compound	space group	case	method	remark	result
Sr5Ta4O15	P-3m1	-	r²SCAN	-	electrons per atom (filled shells, Ta 5d) 2.4; band centre from the valence band top (filled shells, Ta 5d) -3.61 eV; electrons per atom (filled shells, O 2p) 5.0; band centre from the valence band top (filled shells, O 2p) -2.18 eV
BaIr2Sn2	I4/mmm	-	r²SCAN	-	volume 24.1 Å³/atom
orthorhombic tungsten(IV) telluride	-	electron transport	r2SCAN + SOC	The undoped crystal's own electrons and holes change the coefficient by 10 μV/K or more up to 10²⁰ per cm³ at 300 K, up to 10²⁰ at 600 K and up to 10²¹ at 900 K, and the second set's often at heavier doping and lower temperature too. Those values hang on the overlap, and on giving electrons and holes the same relaxation time. r2SCAN can close a real gap. HSE06 gives these bands no gap	highest power factor over relaxation time (300 K) 6.2 ×10¹⁰ W/(m K² s); highest power factor over relaxation time (600 K) 15 ×10¹⁰ W/(m K² s); highest power factor over relaxation time (900 K) 21 ×10¹⁰ W/(m K² s)
CoRh2Ge4	C2/m, monoclinic	-	r²SCAN	-	plasma frequency 3.35 eV; rms Fermi velocity 4.43 ×10⁵ m/s; resistivity times mean free path 20.3 ×10⁻¹⁶ Ω m²; lowest plasma frequency 2.06 eV; highest plasma frequency 4.70 eV; resistivity times mean free path along best axis 10.9 ×10⁻¹⁶ Ω m²
SbS2F6	C2, monoclinic	-	HSE06	-	computed least direct gap 3.41 eV
dihafnium nitride (Hf2N)	Pnnm, orthorhombic	(010) face, outermost layer half a plane of N, subsurface Hf	r²SCAN	-	outer atoms move out from slab middle (N) -0.55 Å
Sr2MgGe2O7 melilite	-	F-for-O substitution, reduced coordinates (0.36, 0.86, 0.73), position 4e	r2SCAN with HSE06 band edges	-	transition level above valence band (+1/-1) 3.98 eV; transition level below conduction band (+1/-1) 1.52 eV
Ti2Nb2B3	R-3m, rhombohedral	-	r²SCAN	-	density of states within about 0.2 eV of the Fermi level 0.844 states/eV per atom